Formula; Space group; Case; Method; Result
Ce2TcNi3Si4; P-4m2; -; DFT-r2SCAN; states at the Fermi level 0.50 per eV per atom
Hf2SiAsTe2; -; Hf_{Te} (q = 0) center in a sheet, 54 atoms/cell; DFT-r2SCAN; "height between the outermost atoms 6.980 Å; mean outward shift of the defect site's first shell of neighbours 0.011 Å; largest shift of a host atom 0.170 Å"